Simulation summary

Within DFT-PBEsol, AlF6Rh [No. 148] is found to have a volume of the conventional unit cell (hexagonal axes, Z = 3) of 269.8 Å³ and a volume per atom of 11.24 Å³.
CuKNiP2 [No. 129] was studied in DFT (r2SCAN), where its volume of the conventional unit cell (Z = 2) equals 188.3 Å³.
Within r²SCAN+D4, bismuth selenide (Bi2Se3) [No. 70] is found to have a volume of the conventional unit cell (80 atoms) of 2480 Å³ and a volume per atom of 31.00 Å³.
Br6KMoOs [No. 156] was studied in DFT (r2SCAN), where its volume of the conventional unit cell equals 293.3 Å³, its number of atoms in the cell equals 9 and its volume per atom equals 32.59 Å³.
CrHf24Si15 [No. 44] was studied in DFT (r2SCAN), where its volume of the conventional unit cell equals 1442 Å³ and its number of formula units Z equals 2.
Within PET-OMat-S+D3(BJ) (machine-learned potential), ZnSiPBi [I212121] is found to have a volume of the conventional unit cell (Z = 4) of 381.9 Å³.
Within DFT-PBEsol, CuLaO7Ta2 [No. 119] is found to have a volume of the conventional unit cell of 285.8 Å³ and a number of formula units Z of 2.
Al2Na2Po3Te [No. 42] was studied in vdW-DF-C09, where its volume of the conventional unit cell equals 960.9 Å³ and its number of formula units Z equals 4.
Within DFT (r2SCAN), Na4NiO4 [No. 12] is found to have a volume of the conventional unit cell of 230.2 Å³, a number of formula units Z of 2 and a volume per atom of 12.79 Å³.
CoNi3 [No. 166] was studied in EAM (force field), where its volume of the conventional unit cell (hexagonal axes) equals 132.9 Å³ and its number of formula units Z equals 3.
Cu3Ga3Se8Si [No. 81] was studied in DFT (r2SCAN), where its volume of the conventional unit cell equals 336.6 Å³, its number of formula units Z equals 1 and its volume per atom equals 22.44 Å³.
Ir12P7Sc2 [No. 174] was studied in DFT (r2SCAN), where its volume of the conventional unit cell equals 305.6 Å³ and its number of formula units Z equals 1.